{"formula": "NaCaSbTe3", "sg": "R3c", "xc": "DFT (r2SCAN)", "E_form [eV/atom]": -0.95}
{"formula": "Cs3AsO4", "sg": "I-42m", "case": "gap: HSE06, wavelength: 589, thickness: 500", "xc": "an independent-particle absorption spectrum (r2SCAN, shifted to HSE06's gap)", "calculated blueshift of the optical absorption onset from the electronic band gap [eV]": 0.95, "polarization anisotropy of the absorption onset [eV]": 0.08, "absorption coefficient at 589 nm [per μm]": 0.00, "maximum theoretical power conversion efficiency (PCE) of a solar absorber layer 500 nm thick [%]": 0.0, "589 nm refractive index": 1.68, "birefringence at a wavelength of 589 nm": 0.004}